Formula, Space group, System, Method, Remark, Result
NpKO3, #62, -, r2SCAN+U, -, mean Bader charge on potassium atoms 0.85 e; mean Bader charge on neptunium atoms 2.70 e; mean Bader charge on oxygen atoms -1.18 e
PaSr3Na2Se6, #12, -, r2SCAN+rVV10, -, magnetic polarization J 0.034 T
MgTa2P6O21, #14, -, r2SCAN, -, elastic stiffness C44 39.8 GPa; elastic stiffness C55 44.1 GPa; elastic stiffness C66 53.9 GPa; elastic stiffness C15 22.4 GPa; elastic stiffness C25 6.3 GPa; elastic stiffness C35 23.2 GPa
double perovskite strontium aluminum tantalate, -, p-type transport, HSE06 + spin-orbit coupling, -, thermopower at 600 K for a doping level of 1e+18 cm⁻³ 796 μV K⁻¹; thermopower at 600 K for a doping level of 1e+19 cm⁻³ 598 μV K⁻¹; thermopower at 600 K for a doping level of 1e+20 cm⁻³ 400 μV K⁻¹; thermopower at 600 K for a doping level of 1e+21 cm⁻³ 208 μV K⁻¹
CdAg4Ge2S7, #9, p-type transport, r2SCAN + spin-orbit coupling, "The undoped crystal's own electrons and holes change the coefficient by 10 μV/K or more up to 10¹⁸ per cm³ at 900 K, and the second set's often at heavier doping and lower temperature too. Those values hang on the gap, and on giving electrons and holes the same relaxation time. r2SCAN usually makes a gap too narrow. HSE06 gives these bands a gap of 1.85 eV", thermopower at room temperature for a doping level of 1e+18 cm⁻³ 594 μV K⁻¹; thermopower at room temperature for a doping level of 1e+19 cm⁻³ 397 μV K⁻¹; thermopower at room temperature for a doping level of 1e+20 cm⁻³ 203 μV K⁻¹; thermopower at room temperature for a doping level of 1e+21 cm⁻³ 50 μV K⁻¹
TmSI, #59, -, HSE06, 4f levels left out, calculated band gap Eg 3.46 eV
AgTe3, #166, "wavelength: 633, thickness: 10", r2SCAN+rVV10, -, b* value 0.0; CIELAB chroma C*ab 0.0; solar-weighted absorptance of a planar surface 15 %; visible light transmittance of a film 10 nm thick 20 %; width of the hyperbolic energy window 0.00 eV; 633 nm reflectivity contrast between light polarizations 4 points
Ga9Ru2La3, #71, recoil-free γ-ray resonance absorption by ruthenium-99, r2SCAN, -, Ru isomer shift δ (vs. Ru metal) -0.58 mm/s; quadrupolar coupling constant at the Ru nucleus -0.17 mm/s; EFG tensor eigenvalue Vzz for Ru -2.15 ×10²¹ V/m²; Ru-site field-gradient asymmetry parameter 0.09
"interstitial Fe at the SiO2/Si(001) interface, model with a dimer", -, 0.84×10¹⁴ cm⁻², r2SCAN, an idealized interface; this method failed its lab check, "interfacial segregation energy (Si bulk reference) 0.12 eV; electron potential energy step due to the dopant, SiO2 side minus Si side -0.07 eV"
W3Te2Se4, #187, "Cr-for-W substitution (Cr_{W}), under growth conditions most conducive to the defect, on the 1a site at (0, 0, 0)", r2SCAN+rVV10 with HSE06 band edges, further charges may be stable, midgap formation energy 0.97 eV
TiBa2PoO6, #225, -, r2SCAN, -, r2SCAN-calculated gap in the absence of spin-orbit effects 2.47 eV
Cs3KTl2H6, P-3m1, -, r2SCAN+rVV10, -, in-plane electron effective mass m*ab 0.38 mₑ; effective mass of electrons along the crystallographic c axis 0.43 mₑ